MgSb2Te4 (space group No. 166)
functional: r2SCAN+rVV10
calculated single-layer band gap: 1.02 eV
calculated smallest direct gap of the isolated layer: 1.14 eV
calculated single-layer band gap including spin-orbit interaction: 0.78 eV

La2GeBrCl (space group No. 156)
functional: HSE06
calculated single-layer band gap: 0.78 eV

ThSe3 (space group No. 11)
functional: HSE06
calculated single-layer band gap: 2.33 eV

KHCO3 (space group No. 14)
functional: HSE06
calculated single-layer band gap: 6.17 eV

Bi2Te2S (space group R-3m)
functional: HSE06
calculated single-layer band gap: 1.43 eV

SbAtBr2 (space group No. 12)
functional: HSE06
calculated single-layer band gap: 2.72 eV

InAlSeS2 (space group No. 36)
functional: HSE06
calculated single-layer band gap: 3.05 eV